{"formula": "stishovite (SiO2)", "sg": "P42/mnm", "xc": "r2SCAN", "unit cell volume [Å³]": 46.74, "number of atoms in the cell": 6, "volume per atom [Å³]": 7.790}
{"formula": "CsMoO3", "sg": "Pm-3m", "xc": "PBE", "unit cell volume [Å³]": 67.97, "number of formula units Z": 1}
{"formula": "YbSnWO6", "sg": "P4mm", "xc": "PBE", "volume of the unit cell [Å³]": 124.5, "number of atoms in the cell": 9}
{"formula": "Heusler TiCo2Mn", "xc": "rSCAN", "remark": "doubtful", "unit-cell volume (Z = 4) [Å³]": 199.9}
{"formula": "spinel cadmium indium oxide", "sg": "Fd-3m", "xc": "PET-MAD-S 1.6 (machine-learned potential)", "unit cell volume (Z = 8) [Å³]": 776.9}
{"formula": "C14 Laves phase TmRe2", "xc": "r2SCAN", "volume of the conventional unit cell [Å³]": 217.2, "number of formula units Z": 4}
{"formula": "CdHgSnSiBi4", "sg": "I-4", "xc": "r2SCAN", "volume of the conventional unit cell [Å³]": 577.0, "number of formula units Z": 2}
{"formula": "fluorite-type PtAl2", "sg": "Fm-3m", "xc": "HSE06", "volume of the unit cell (12 atoms) [Å³]": 205.7}
{"formula": "Cu2SnGeO6", "sg": "Pmm2", "xc": "HSE06+D3(BJ)", "remark": "not the ground state", "volume of the conventional unit cell (10 atoms) [Å³]": 118.6}
{"formula": "ScIrAs", "sg": "Pnma", "xc": "r2SCAN", "cell volume (12 atoms) [Å³]": 197.2}
{"formula": "SrCaCuH6", "sg": "P4/nmm", "xc": "PBEsol", "volume of the unit cell [Å³]": 182.7, "number of formula units Z": 2}
{"formula": "Rb2InH5", "sg": "P4/mmm", "xc": "PBEsol", "unit cell volume [Å³]": 151.1, "number of formula units Z": 1}